Task: estimate the r2SCAN+rVV10 result for C9H7NO2 (P21).
Answer: mean Bader charge (C) 0.35 e, mean Bader charge (H) 0.09 e, mean Bader charge (O) -1.21 e and mean Bader charge (N) -1.29 e

Task: estimate the r²SCAN result for Ti12In3Al (P4/mmm, #123).
Answer: log moment slope with log volume 1.46 and hydrostatic bulk modulus 97.9 GPa

Task: estimate the r²SCAN result for Sr5V3O13 (P6_3/m, #176).
Answer: electron mass (along c) 7.1 m_e

Q: What does r²SCAN give for TiPd3In (C2/c)?
A: The elastic constant (C11) is 268 GPa, the elastic constant (C12) is 128 GPa, the elastic constant (C13) is 97.8 GPa, the elastic constant (C22) is 246 GPa, the elastic constant (C23) is 118 GPa and the elastic constant (C33) is 266 GPa.

Task: estimate the r²SCAN result for AgAuGa2O4 (P-6m2, #187) (at 300 K).
Answer: lattice thermal conductivity within one 100 nm grain (a) 14 W/(m K), lattice thermal conductivity within one 100 nm grain (b) 14 W/(m K) and lattice thermal conductivity within one 100 nm grain (c) 9.0 W/(m K)

Task: estimate the HSE06 result for Ti on the Si site paired with a Si-on-C antisite defect (Ti_Si–Si_C) in 4H-carborundum.
Answer: metastable transition level above valence band (+3/+2) 0.43 eV, metastable transition level below conduction band (+3/+2) 2.71 eV, metastable transition level above valence band (+2/+1) 0.12 eV and metastable transition level below conduction band (+2/+1) 3.02 eV

Q: What does r²SCAN give for La4RhAl12 (Im-3m, #229)?
A: The wavelength (dip in reflectance) is 480 nm and the reflectance (dip in reflectance) is 57 %.

Task: estimate the r²SCAN result for Pt2Au (P6_3/mmc, #194).
Answer: formation energy 0.04 eV/atom